Simulation summary

α-Al2O3 (R-3c), Ca on Al's site next to interstitial Cu; HSE06 (remark: Ca_Al–Cu_i(+3) may not be converged); (3+/2+) level relative to the valence band maximum: 0.23 eV; (3+/2+) level's depth below the conduction band minimum: 7.87 eV
Ca5Ge2As6 (Pbam); r2SCAN; energy above the hull (EAH): 26 meV/atom; cohesive energy: 3.74 eV per atom; volumetric mass density: 4.17 g/cm^3
Au5SrBa12 (Immm); r2SCAN; total magnetic moment per atom: 0.06 μ_B/atom
RhCaTeO6 (P312); r2SCAN; computed band-gap energy: 0.22 eV
titanium (Ti) (C2/m), substitutional Ta (TaTi) (site 1 of 2), 1 out of 36; r2SCAN; cell length a: 5.077 Å; b: 2.927 Å; lattice parameter c: 7.220 Å; ⟨d⟩ from the doped site to its 12 NNs: 2.912 Å; volume change per atom: 0.158 %
CV2 (P-3m1), +2.4% uniaxial strain parallel to [11-20]; PBEsol (remark: doubtful: the cells may differ in a second way, such as a distortion that only some of them made, so their differences needn't come from the stated change); wavenumber of the lowest-lying optical phonon at the Brillouin zone centre (negative if imaginary): 251.0 cm⁻¹
CaBe(PO4)F (P21/c); r2SCAN; compression modulus: 96 GPa
ZrV2N3 (R32); r2SCAN; e-ph resistivity at room temperature (I ∥ ab): 173.5 micro-ohm cm; phonon-induced electrical resistivity in the c direction at room temperature: 74.48 micro-ohm cm; EPC constant λ: 0.623; mean free path of electrons at room temperature: 1.730 nm
InPd2Mg8 (C2/m); r2SCAN; In quadrupolar coupling magnitude: 61.7 MHz; highest In NQR frequency: 10.2 MHz
zirconium digermanide (001) (Cmcm) on top of titanium disilicide (111) (Fddd); r2SCAN+rVV10; separation work: 1.77 J m-2; closest atomic contact across the interface: 2.40 Å; V_CPD: -0.254 eV
FeSi-type SnRh; PBEsol + spin-orbit coupling; resistivity temperature coefficient α at room temperature: 0.36 % per K; ρ(77 K): 8.5 micro-ohm cm; ρ_wire (8 nm, 300 K, best of three axes): 110 micro-ohm cm; current-weighted average electron MFP ⟨ℓ⟩ at room temperature: 12 nm; Drude momentum relaxation time at room temperature: 31 fs; electronic thermal conductivity LσT at room temperature (Wiedemann–Franz): 15 W/m-K
C6Br4O6Ru2 (C2/m), P = 8 GPa; G0W0+BSE; lowest direct exciton binding energy: 1.012 eV; EX (lowest bright state): 4.049 eV; RI at 589 nm (incl. excitons): 2.081
AgScTe2 (P2/m); r2SCAN+rVV10; number of electrons in occupied 4d states per Ag atom: 9.9; centroid of the occupied Ag 4d PDOS (E_VBM = 0): -4.42 eV; number of electrons in occupied 3d states per Sc atom: 1.7; centroid of the occupied Sc 3d PDOS (E_VBM = 0): -2.60 eV; number of electrons in occupied 5s states per Te atom: 1.8; centroid of the occupied Te 5s PDOS (E_VBM = 0): -11.32 eV
RhWTa2 (Fm-3m); vdW-DF-cx (remark: without LO-TO splitting); highest phonon wavenumber at q = 0 (without LO–TO splitting): 191 cm⁻¹
Ru3Co (P-6m2); r2SCAN; one-dimensional rms displacement of Co atoms at 0 K: 0.042 Å; one-dimensional rms displacement of Ru atoms at 0 K: 0.030 Å
ZnHg2CdTe4 (P-4m2), biaxially strained by +1% in the (110) plane; r2SCAN+rVV10+SOC; E_strain: 0.886 meV/atom; mean in-plane stress σ∥ (positive = tensile): 0.427 GPa